Calculated properties

Sr2GeO4 in Fddd was studied in DFT-PBEsol, where its volume of the conventional unit cell (56 atoms) equals 886.4 Å³.

Within DFT-PBE, Si6C5Ge in Cm is found to have a volume of the conventional unit cell of 287.2 Å³ and a number of atoms in the cell of 24.

Within DFT-PBEsol, CoCuAl in P3m1 is found to have a volume of the conventional unit cell (6 atoms) of 73.57 Å³.

NaMg4 in P-6 was studied in DFT-r2SCAN, where its volume of the conventional unit cell equals 1910 Å³ and its number of atoms in the cell equals 75.

MgTiCo4B4 in P4/mmm was studied in DFT-r2SCAN, where its volume of the conventional unit cell (Z = 1) equals 95.00 Å³.

SrPd2CdAl in I-4m2 was studied in TM, where its volume of the conventional unit cell equals 211.8 Å³ and its number of atoms in the cell equals 10.

Within r2SCAN+D4, Y4Th3Te12 in Cm is found to have a volume of the conventional unit cell of 1423 Å³ and a number of atoms in the cell of 38.

Cs10Si4Te2Se in Cm was studied in r2SCAN+rVV10, where its volume of the conventional unit cell (Z = 2) equals 1516 Å³ and its volume per atom equals 44.59 Å³.